First-principles data

Within LDA, wurtzite zinc(II) selenide (+2% (11-20) biaxial strain, out-of-plane dimension fixed) is found to have an E_strain of 8.430 meV atom⁻¹ and a mean in-plane stress (negative in compression) of 2.929 GPa.
Within r2SCAN, P_Mg in post-perovskite magnesium metagermanate (1 of 6 replaced) is found to have an energy of substitution of 5.68 eV.
Br8OPa2 (Immm) was studied in r2SCAN+rVV10, where its me* equals 30.00 m_e.
MgSnZn (F-43m) was studied in r2SCAN, where its shortest Mg–Zn distance equals 2.76 Å and its shortest Zn–Sn distance equals 2.76 Å.
Within r2SCAN, Mg2AgGa7 (P-4m2) is found to have a g(EF) of 0.25 per eV per atom.
The (010) surface of PbSnS3 (Pnma) (3.9 Å film) was studied in PBEsol, where its surface electron affinity χ equals 3.87 eV.
the junction between Zn0.5625Cd0.4375S0.3125Se0.6875 and ZnSe on GaAs(001) was studied in HSE06 with spin–orbit coupling, where its barrier height for electrons going from the first layer to the second layer equals 0.428 eV, its barrier height for holes going from the first layer to the second layer equals -0.078 eV, its calculated band gap Eg of the first layer equals 1.968 eV and its calculated band gap Eg of the second layer equals 2.318 eV.
C19H14FN3O3 (P-1) was studied in HSE06, where its calculated minimum direct energy gap equals 3.52 eV and its calculated band gap in the presence of spin-orbit coupling equals 3.49 eV.
Within r2SCAN, Ge2K2O6Zr (C2/m) is found to have a shortest Ge–O distance of 1.76 Å, a shortest Zr–O distance of 2.08 Å and a shortest K–O distance of 2.78 Å.
BaGe3 (P6_3/mmc) was studied in r2SCAN, where its Fermi-level DOS projected onto Ba 5d orbitals (per eV per Ba atom) equals 0.26, its Fermi-level DOS projected onto Ge 4s orbitals (per eV per Ge atom) equals 0.048 and its Fermi-level DOS projected onto Ge 4p orbitals (per eV per Ge atom) equals 0.30.
Within r2SCAN, amorphous Ge0.7Zn0.3O1.7 (remark: a learned potential made the glass) is found to have a static relative permittivity εr of 9.07.
Lu2O5Ti (Pnma) was studied in r2SCAN, where its occupation n_5d per Lu atom equals 1.2, its occupied Lu 5d band centre relative to the VBM equals -2.83 eV, its occupation n_4f per Lu atom equals 14, its occupied Lu 4f band centre relative to the VBM equals -1.78 eV, its occupation n_3d per Ti atom equals 1.9 and its occupied Ti 3d band centre relative to the VBM equals -3.18 eV.
Within r2SCAN, AuCoPd (P4/nmm) is found to have an ε2 at 3 eV excluding the intraband (Drude) term of 9.9 and an ε2 at 5 eV excluding the intraband (Drude) term of 4.6.
CoO8V3 (P1) was studied in r2SCAN+U, where its occupation n_3d per Co atom equals 7.1, its occupied Co 3d band centre relative to the VBM equals -2.63 eV, its occupation n_3d per V atom equals 2.9, its occupied V 3d band centre relative to the VBM equals -4.25 eV, its occupation n_2p per O atom equals 4.8 and its occupied O 2p band centre relative to the VBM equals -3.74 eV.
V_Ba in cubic perovskite barium tin oxide was studied in r2SCAN with HSE06 band edges, where its (1-/2-) defect level above the top of the valence band equals 0.77 eV and its (1-/2-) defect level below the bottom of the conduction band equals 1.74 eV.
AgCa2In (P4/mmm) was studied in LDA, where its density of states N(E) averaged over approximately EF ± 0.2 eV equals 0.632 states/eV per atom.